Computed values

## LaCu₂Al [#194]
DFT-r2SCAN results
density: 6.120 g/cm3
average distance from each atom to its closest neighbor: 2.619 Å
unit cell dimension a: 4.258 Å
cell parameter along the c axis: 10.12 Å
mean bond length between the La site and its 14 nearest neighbours: 3.319 Å

## 2H-silver gallium oxide
DFT-HSE06 results
density: 7.199 g/cm3
average distance from each atom to its closest neighbor: 2.025 Å
unit cell dimension a: 3.003 Å
cell parameter along the c axis: 12.38 Å
mean separation ⟨d⟩ between gallium and its 6 closest neighbors: 2.001 Å